First-principles data

| Compound | Symmetry | Theory | Result |
|---|---|---|---|
| Ba2SrFe2PbO9 | P-3m1 | PBEsol | cell volume 192.1 Å³; number of atoms in the cell 15 |
| Al7P2Sb5 | R3m | PBEsol | cell volume (hexagonal axes) 1114 Å³; number of formula units Z 3 |
| BaLaMgRuO6 | Cm | r2SCAN | cell volume (Z = 2) 253.8 Å³ |
| TaAs (tantalum arsenide) | I41md | LDA | cell volume 134.1 Å³; number of atoms in the cell 8 |
| CdI2-type ferrous bromide | - | LDA | cell volume (Z = 1) 67.89 Å³ |
| KCaH3 | Pm-3m | r2SCAN | cell volume 88.35 Å³; number of formula units Z 1 |
| BaSrAu2Si2 | P-6m2 | PBEsol | cell volume (24 atoms) 600.3 Å³ |
| Ba5O(O2)4 | I4mm | r2SCAN | cell volume (Z = 2) 491.1 Å³ |
| MnPt5 | Cmmm | PBEsol | cell volume (12 atoms) 176.3 Å³; volume per atom 14.69 Å³ |
| Ba2ZrS2Te2 | I4/mmm | PBEsol | cell volume 425.7 Å³; number of formula units Z 2; volume per atom 30.41 Å³ |
| Mo2PtSe6 | C2/m | rev-vdW-DF2 | cell volume (Z = 2) 388.7 Å³; volume per atom 21.60 Å³ |
| RbKScF5 | Pmmm | PBEsol | cell volume (8 atoms) 155.6 Å³ |
| Pb4ZnS4Se | R3m | r2SCAN | cell volume (hexagonal axes, Z = 3) 954.0 Å³ |
| SeO2 | Ama2 | PET-OMAD-S (machine-learned potential) | cell volume 177.5 Å³; number of atoms in the cell 12; volume per atom 14.79 Å³ |
| InGaNAs | R3m | PBEsol | cell volume (hexagonal axes) 454.7 Å³; number of formula units Z 6; volume per atom 18.94 Å³ |
| Sr2ZrRuO6 | C2/m | PBE | cell volume 264.8 Å³; number of formula units Z 2 |